{"compound": "rhombohedral Co2AgSn4", "space_group": "R-3m, no. 166", "method": "DFT-LDA", "volume of the conventional unit cell (hexagonal axes) [Å³]": 391.4, "number of formula units Z": 3, "volume per atom [Å³]": 18.64}
{"compound": "BaSrNiMoO6", "space_group": "F-43m", "method": "AM05", "volume of the conventional unit cell (Z = 4) [Å³]": 498.1, "volume per atom [Å³]": 12.45}
{"compound": "GeSi2", "space_group": "Cmcm", "method": "DFT (r2SCAN)", "volume of the conventional unit cell [Å³]": 502.6, "number of formula units Z": 8}
{"compound": "trigonal Ca2IrZn6", "space_group": "P-3m1, no. 164", "method": "r2SCAN+SOC", "volume of the conventional unit cell [Å³]": 159.4, "number of formula units Z": 1}
{"compound": "cubic OsTe2", "space_group": "Pa-3, no. 205", "method": "r2SCAN+rVV10", "volume of the conventional unit cell (12 atoms) [Å³]": 265.0, "volume per atom [Å³]": 22.08}
{"compound": "tetragonal Mn3AuN", "space_group": "P-4m2, no. 115", "method": "DFT (r2SCAN)", "volume of the conventional unit cell [Å³]": 65.59, "number of atoms in the cell": 5}
{"compound": "CrFeB", "space_group": "Fmmm", "method": "PET-OMat-S (machine-learned potential)", "volume of the conventional unit cell [Å³]": 217.5, "number of formula units Z": 8, "volume per atom [Å³]": 9.063}
{"compound": "cubic LiGa", "space_group": "Fd-3m, no. 227", "method": "DFT (r2SCAN)", "volume of the conventional unit cell [Å³]": 234.6, "number of formula units Z": 8, "volume per atom [Å³]": 14.66}
{"compound": "tetragonal BaRh2Ge2", "space_group": "I4/mmm, no. 139", "method": "DFT (r2SCAN)", "volume of the conventional unit cell [Å³]": 215.9, "number of formula units Z": 2}
{"compound": "tetragonal NbTiMoCo", "space_group": "P4mm, no. 99", "method": "DFT (PBEsol)", "volume of the conventional unit cell [Å³]": 58.24, "number of formula units Z": 1, "volume per atom [Å³]": 14.56}
{"compound": "trigonal Sc2Ti3N4", "space_group": "P-3m1, no. 164", "method": "DFT (r2SCAN)", "volume of the conventional unit cell (Z = 1) [Å³]": 101.5}
{"compound": "monoclinic ZrTa2C3", "space_group": "C2/c, no. 15", "method": "vdW-DF-cx", "volume of the conventional unit cell (Z = 4) [Å³]": 277.5, "volume per atom [Å³]": 11.56}
{"compound": "rhombohedral Pd3Al", "space_group": "R-3m, no. 166", "method": "DFT (r2SCAN)", "volume of the conventional unit cell (hexagonal axes, 12 atoms) [Å³]": 174.2, "volume per atom [Å³]": 14.51}
{"compound": "SrScZn2Ga2", "space_group": "P-3m1", "method": "DFT-LDA", "volume of the conventional unit cell (Z = 1) [Å³]": 117.5}
{"compound": "monoclinic Sr2CaSSe2", "space_group": "C2/c, no. 15", "method": "DFT (r2SCAN)", "volume of the conventional unit cell (24 atoms) [Å³]": 676.9}
{"compound": "tetragonal MgCo2In", "space_group": "P4/mmm, no. 123", "method": "MACE-MPA-0 (machine-learned potential)", "volume of the conventional unit cell (4 atoms) [Å³]": 58.62}
{"compound": "monoclinic C7H8Cl2O4", "space_group": "C2, no. 5", "method": "MACE-MPA-0+D3(BJ) (machine-learned potential)", "volume of the conventional unit cell [Å³]": 1053, "number of atoms in the cell": 84}
{"compound": "Sn4SSe3", "space_group": "C2/m", "method": "MS0", "volume of the conventional unit cell [Å³]": 421.8, "number of atoms in the cell": 16}
{"compound": "tetragonal HfTiZnGa", "space_group": "I-4m2, no. 119", "method": "DFT (r2SCAN)", "volume of the conventional unit cell (8 atoms) [Å³]": 132.8, "volume per atom [Å³]": 16.60}
{"compound": "tetragonal BaNiZnGa2", "space_group": "P4/mmm, no. 123", "method": "DFT (r2SCAN)", "volume of the conventional unit cell [Å³]": 104.5, "number of atoms in the cell": 5, "volume per atom [Å³]": 20.90}
{"compound": "ZrAg2Ga", "space_group": "Fm-3m", "method": "SOGGA", "volume of the conventional unit cell (Z = 4) [Å³]": 276.3}
{"compound": "trigonal VF2", "space_group": "P-3m1, no. 164", "method": "r2SCAN+U+rVV10", "volume of the conventional unit cell [Å³]": 36.54, "number of formula units Z": 1, "volume per atom [Å³]": 12.18}
{"compound": "tetragonal Ti4CrC2N3", "space_group": "I4mm, no. 107", "method": "DFT (r2SCAN)", "remark": "not the ground state; doubtful", "volume of the conventional unit cell [Å³]": 191.2, "number of atoms in the cell": 20, "volume per atom [Å³]": 9.562}
{"compound": "trigonal ordered ZnS0.5Se0.5", "space_group": "P3m1, no. 156", "method": "DFT (PBE)", "volume of the conventional unit cell (4 atoms) [Å³]": 87.15}